DFT results

Crystal & Symmetry & Functional & Result \\
\hline
OsRuAs4 & P2/m & OFR2 & unit cell volume (Z = 1) 101.0 Å³ \\
Mg$_2$Cr$_5$C$_3$ & I4/mmm & r2SCAN meta-GGA & unit cell volume (20 atoms) 231.4 Å³ \\